LaNi4B in P6/mmm / r²SCAN / intraband plasma frequency: 3.40 eV / root-mean-square Fermi velocity: 3.80 ×10⁵ m/s / resistivity–mean free path product (ρλ): 17.1 ×10⁻¹⁶ Ω m² / lowest plasma frequency ωp: 2.32 eV / maximum plasma frequency: 4.89 eV / resistivity–mean free path product along the best axis: 8.79 ×10⁻¹⁶ Ω m²
LaBi5O9 in Cm, electrons / HSE06 with spin–orbit coupling / Seebeck coefficient at 600 K and a carrier concentration of 1e+18 cm⁻³: -633 uV/K / Seebeck coefficient at 600 K and a carrier concentration of 1e+19 cm⁻³: -434 uV/K / Seebeck coefficient at 600 K and a carrier concentration of 1e+20 cm⁻³: -237 uV/K / Seebeck coefficient at 600 K and a carrier concentration of 1e+21 cm⁻³: -71 uV/K
C14 Laves phase Cr₂Ti, biaxially strained by -0.75% in the (10-10) plane / CHGNet 0.3.0 (machine-learned potential) / strain energy: 0.952 meV per atom / mean in-plane normal stress in the tension-positive convention: -1.442 GPa
In₂PbTl₂Br₆ in No. 12 / r²SCAN+rVV10 / electron density-of-states effective mass: 0.38 m_0 / CB effective density of states at 300 K: 5.8e+18 per cm³ / energy separation between the two lowest conduction bands: 0.53 eV / hole mass: 0.62 m_0 / density-of-states mass md* for holes: 1.0 m_0 / hole effective density of states (Nv) at 300 K: 2.5e+19 per cm³